First-principles data

Crystal, Symmetry, Functional, Result
Ca2PbSnSe4, Cmmm, "r²SCAN+rVV10, harmonic", "ω_upper/ω_lower of the lowest phonon gap (r2SCAN, 1 if none) 1; r2SCAN-calculated energy of zero-point motion 21.7 meV/atom; phonon entropy at 298 K calculated with r2SCAN 334.4 J/(mol K)"
LuY2B6, #166, PET-OMAD-S (machine-learned potential), direction-averaged CLTE at room temperature 11.08 10⁻⁶/K; macroscopic Grüneisen parameter at room temperature 2.108; Cp (300 K) 165.87 J/(mol K); absolute entropy at 298.15 K 150.03 J/(mol K)